Compound & Symmetry & Theory & Reflectance (450 nm) [%] & Reflectance (550 nm) [%] & Reflectance (633 nm) [%] & Reflectance (650 nm) [%] \\
\hline
Sc3MgNi4 & R-3m, no. 166 & r²SCAN & 37 & 38 & 48 & 50 \\